Simulation summary

r2SCAN+rVV10 with HSE06 band edges predicts that thulium replacing magnesium in Mg4TeSe2S [P-4m2] (Wyckoff position 2g (0, 0.5, 0.61), chemical potential limit giving the lowest defect formation energy) (remark: further charges may be stable) has a formation energy with Fermi level in mid gap of 0.47 eV. r2SCAN with HSE06 band edges predicts that nitrogen replacing oxygen in MgMoO4·H2O [P-1] (2i site, fractional coordinates 0.41, 0.03, 0.22, growth regime where this defect forms most readily) has a formation energy with Fermi level in mid gap of 3.50 eV. r2SCAN with HSE06 band edges gives Y on Ge's site in pyrochlore Y2Ge2O7 [Fd-3m] (in the growth that favours it most) (remark: further charges may be stable) a formation energy with Fermi level in mid gap of 1.82 eV. r2SCAN+rVV10 with HSE06 band edges predicts that a tellurium vacancy in MgHg2CdTe4 [I-42m] (growth conditions giving the lowest defect formation energy) has a formation energy with Fermi level in mid gap of 1.71 eV. r2SCAN+rVV10 with HSE06 band edges predicts that lanthanum replacing barium in CaAl2Si2-type BaCd2As2 (growth conditions giving the lowest defect formation energy) has a formation energy with Fermi level in mid gap of -0.09 eV. r2SCAN with HSE06 band edges gives manganese in an interstitial position in hexagonal gallium nitride (growth conditions giving the lowest defect formation energy) a formation energy with Fermi level in mid gap of 4.21 eV. r2SCAN with HSE06 band edges gives magnesium replacing sodium in Rb2NaHoF6 [I4/m] (growth conditions giving the lowest defect formation energy) (remark: further charges may be stable) a formation energy with Fermi level in mid gap of -2.64 eV. r2SCAN with HSE06 band edges gives thallium replacing lead in PbUO2(SeO3)2 [Pmc21] (Wyckoff position 2b at (0.5, 0.44, 0.2), most favourable chemical potential limit for the defect) (remark: further charges may be stable) a formation energy with Fermi level in mid gap of 0.33 eV. r2SCAN with HSE06 band edges gives Se on S's site in Zn2SeS [R3m] (in the growth that favours it most) a formation energy with Fermi level in mid gap of -0.09 eV. r2SCAN with HSE06 band edges gives hydrogen in an interstitial position in Y(CN2)F [P21/m] (growth conditions giving the lowest defect formation energy) a formation energy with Fermi level in mid gap of 1.74 eV. r2SCAN with HSE06 band edges gives nitrogen replacing oxygen in gallium iodate (Ga(IO3)3) [P63] (equilibrated with the material's decomposition phases, lattice site 6c (0.13, 0.55, 0.79)) (remark: further charges may be stable) a formation energy with Fermi level in mid gap of 5.17 eV. r2SCAN with HSE06 band edges predicts that Mg on Cu's site in AgCu3O2 [R-3m] (in the growth that favours it most) (remark: further charges may be stable) has a formation energy with Fermi level in mid gap of 2.51 eV. r2SCAN with HSE06 band edges gives promethium replacing calcium in Ba3Ca2Si2N6 [C2/c] (growth conditions giving the lowest defect formation energy) (remark: further charges may be stable) a formation energy with Fermi level in mid gap of 0.04 eV. r2SCAN with HSE06 band edges gives a phosphorus interstitial in Ca3InP3 [Pnma] (growth conditions giving the lowest defect formation energy) (remark: further charges may be stable) a formation energy with Fermi level in mid gap of 1.67 eV. r2SCAN+rVV10 with HSE06 band edges predicts that lithium in an interstitial position in massicot (lead(II) oxide) (growth conditions giving the lowest defect formation energy) has a formation energy with Fermi level in mid gap of 0.92 eV. r2SCAN+rVV10 with HSE06 band edges gives Mg vacancy in Mg2Cd2Te3Se [C2] (in the growth that favours it most) (remark: further charges may be stable) a formation energy with Fermi level in mid gap of 1.60 eV.